Computed values

trigonal Ga₂InSb₃ (P3m1) / PET-OMAD-S (machine-learned potential) / volume of the conventional unit cell (Z = 1): 183.1 Å³
pyrite-type PdSb₂ / PET-OMat-S (machine-learned potential) / unit-cell volume (12 atoms): 283.5 Å³ / volume per atom: 23.63 Å³
rhombohedral Al₄InP₅ (R3m) / DFT-r2SCAN / cell volume (hexagonal axes): 645.6 Å³ / number of formula units Z: 3
rhombohedral C₃Cr₂Nb₂ (R3̄m) / DFT-r2SCAN / unit cell volume (hexagonal axes, 21 atoms): 236.7 Å³
tetragonal AgAsPt₅ (P4/mmm) / DFT-r2SCAN / volume of the conventional unit cell: 113.3 Å³ / number of atoms in the cell: 7
orthorhombic O₄Sc₂Sr (Pnma) / DFT-PBEsol / unit cell volume: 342.7 Å³ / number of atoms in the cell: 28
In3GaN4 (P-43m) / DFT-PBE / unit cell volume: 119.4 Å³ / number of formula units Z: 1
2H-GaP / revPBE / unit-cell volume: 85.19 Å³ / number of formula units Z: 2 / volume per atom: 21.30 Å³